| Compound | Symmetry | Theory | Result |
|---|---|---|---|
| Cu3Al | P63/mmc, #194 | r2SCAN | interband imaginary permittivity ε″ at 3 eV 8.0; interband imaginary permittivity ε″ at 5 eV 6.7 |
| NiPd3Sb8 | R-3, #148 | r2SCAN | interband imaginary permittivity ε″ at 3 eV 19; interband imaginary permittivity ε″ at 5 eV 5.6 |
| LaNiRhIn | Pmma, #51 | r2SCAN | interband imaginary permittivity ε″ at 0.5 eV 50; interband imaginary permittivity ε″ at 0.75 eV 43; interband imaginary permittivity ε″ at 1 eV 37; interband imaginary permittivity ε″ at 1.25 eV 31; interband imaginary permittivity ε″ at 1.5 eV 23; interband imaginary permittivity ε″ at 2 eV 15 |
| Sc6PtSn2 | P-62m | r2SCAN | interband imaginary permittivity ε″ at 3 eV 11; interband imaginary permittivity ε″ at 5 eV 8.2 |
| CuInZrTeSe2 | Cmcm, #63 | r2SCAN+rVV10 | interband imaginary permittivity ε″ at 3 eV 10; interband imaginary permittivity ε″ at 5 eV 8.8 |
| CaAg6Ga2 | P4/mmm, #123 | r2SCAN | interband imaginary permittivity ε″ at 0.5 eV 79; interband imaginary permittivity ε″ at 0.75 eV 78; interband imaginary permittivity ε″ at 1 eV 46; interband imaginary permittivity ε″ at 1.25 eV 27; interband imaginary permittivity ε″ at 1.5 eV 16; interband imaginary permittivity ε″ at 2 eV 9.0 |
| MoFeRh2 | I4/mmm | r2SCAN | interband imaginary permittivity ε″ at 3 eV 34; interband imaginary permittivity ε″ at 5 eV 9.0 |
| Co4Au2Si7 | C2/m, #12 | r2SCAN | interband imaginary permittivity ε″ at 3 eV 14; interband imaginary permittivity ε″ at 5 eV 12 |
| Ca2CuAuAs2 | P-6m2, #187 | r2SCAN | interband imaginary permittivity ε″ at 0.5 eV 9.0; interband imaginary permittivity ε″ at 0.75 eV 7.1; interband imaginary permittivity ε″ at 1 eV 4.7; interband imaginary permittivity ε″ at 1.25 eV 4.1; interband imaginary permittivity ε″ at 1.5 eV 5.4; interband imaginary permittivity ε″ at 2 eV 17 |
| AgSe | Cmcm | r2SCAN+rVV10 | interband imaginary permittivity ε″ at 0.5 eV 17; interband imaginary permittivity ε″ at 0.75 eV 5.9; interband imaginary permittivity ε″ at 1 eV 2.0; interband imaginary permittivity ε″ at 1.25 eV 2.9; interband imaginary permittivity ε″ at 1.5 eV 2.7; interband imaginary permittivity ε″ at 2 eV 3.0 |
| hexagonal Y3Ge5 | P-62c, #190 | r2SCAN | interband imaginary permittivity ε″ at 3 eV 18; interband imaginary permittivity ε″ at 5 eV 8.6 |
| La8CoNiRh2 | Cmmm, #65 | r2SCAN | interband imaginary permittivity ε″ at 3 eV 13; interband imaginary permittivity ε″ at 5 eV 5.5 |
| Fe5Ni | Cmmm, #65 | r2SCAN | interband imaginary permittivity ε″ at 0.5 eV 36; interband imaginary permittivity ε″ at 0.75 eV 30; interband imaginary permittivity ε″ at 1 eV 27; interband imaginary permittivity ε″ at 1.25 eV 24; interband imaginary permittivity ε″ at 1.5 eV 21; interband imaginary permittivity ε″ at 2 eV 17 |
| Ca3AuGa2 | Cmmm, #65 | r2SCAN | interband imaginary permittivity ε″ at 3 eV 6.4; interband imaginary permittivity ε″ at 5 eV 4.2 |
| ZrWGe | Pnma, #62 | r2SCAN | interband imaginary permittivity ε″ at 3 eV 16; interband imaginary permittivity ε″ at 5 eV 11 |
| Y3Se2S | P-3m1, #164 | r2SCAN | interband imaginary permittivity ε″ at 0.5 eV 39; interband imaginary permittivity ε″ at 0.75 eV 12; interband imaginary permittivity ε″ at 1 eV 5.4; interband imaginary permittivity ε″ at 1.25 eV 3.6; interband imaginary permittivity ε″ at 1.5 eV 2.6; interband imaginary permittivity ε″ at 2 eV 1.9 |
| La12MgNi6 | Im-3, #204 | r2SCAN | interband imaginary permittivity ε″ at 3 eV 12; interband imaginary permittivity ε″ at 5 eV 4.6 |
| Ni2TiSi | P63/mmc, #194 | r2SCAN | interband imaginary permittivity ε″ at 0.5 eV 4.2; interband imaginary permittivity ε″ at 0.75 eV 10; interband imaginary permittivity ε″ at 1 eV 32; interband imaginary permittivity ε″ at 1.25 eV 33; interband imaginary permittivity ε″ at 1.5 eV 16; interband imaginary permittivity ε″ at 2 eV 19 |
| Nb2Ir2Au | P4/mbm, #127 | r2SCAN | interband imaginary permittivity ε″ at 3 eV 21; interband imaginary permittivity ε″ at 5 eV 16 |
| Sc2Rh5B2P | P4/mbm | r2SCAN | interband imaginary permittivity ε″ at 3 eV 16; interband imaginary permittivity ε″ at 5 eV 13 |
| Y6Sb3AsS2 | C2/m, #12 | r2SCAN+rVV10 | interband imaginary permittivity ε″ at 0.5 eV 1.3; interband imaginary permittivity ε″ at 0.75 eV 1.0; interband imaginary permittivity ε″ at 1 eV 1.4; interband imaginary permittivity ε″ at 1.25 eV 4.4; interband imaginary permittivity ε″ at 1.5 eV 5.2; interband imaginary permittivity ε″ at 2 eV 7.4 |
| TiPt12In3 | P4/mmm | r2SCAN | interband imaginary permittivity ε″ at 0.5 eV 43; interband imaginary permittivity ε″ at 0.75 eV 37; interband imaginary permittivity ε″ at 1 eV 31; interband imaginary permittivity ε″ at 1.25 eV 39; interband imaginary permittivity ε″ at 1.5 eV 40; interband imaginary permittivity ε″ at 2 eV 44 |
| LiCaAlSi2 | I-4m2, #119 | r2SCAN | interband imaginary permittivity ε″ at 0.5 eV 22; interband imaginary permittivity ε″ at 0.75 eV 9.5; interband imaginary permittivity ε″ at 1 eV 7.4; interband imaginary permittivity ε″ at 1.25 eV 8.4; interband imaginary permittivity ε″ at 1.5 eV 11; interband imaginary permittivity ε″ at 2 eV 20 |
| SnTe2Se | Cmcm, #63 | r2SCAN+rVV10 | interband imaginary permittivity ε″ at 3 eV 13; interband imaginary permittivity ε″ at 5 eV 5.9 |